Simulation summary

Formula; Space group; System; Method; Remark; Result
N2SeS2O2; C2/c; C on N's site; r²SCAN+rVV10, against HSE06's band edges; -; "energy separation between the deepest defect level and the nearest band edge 1.01 eV; acceptor transition level of the dopant relative to the valence-band maximum 1.01 eV"
tetragonal ordered BeSn0.5Ge0.5As2; I-4, tetragonal; beryllium-site lithium (Li_{Be}); a hydrogen-like model (on r²SCAN's band mass); a hydrogen-like estimate; "energy separation between the deepest defect level and the nearest band edge 0.03 eV; acceptor transition level of the dopant relative to the valence-band maximum 0.03 eV"
cubic ordered Mg0.75Hg0.25Te; P-43m, cubic; hydrogen in an interstitial position (H_{i}); r²SCAN+rVV10, against HSE06's band edges; -; "energy separation between the deepest defect level and the nearest band edge 0.65 eV; donor CTL below the CB minimum 0.65 eV; E_A − E_V 1.33 eV; E_f(H_i⁺, E_F = E_VBM) 0.56 eV"